{"formula": "HfZrFe4", "sg": "P-3m1", "xc": "HSE06", "unit cell volume [Å³]": 185.9, "number of atoms in the cell": 12}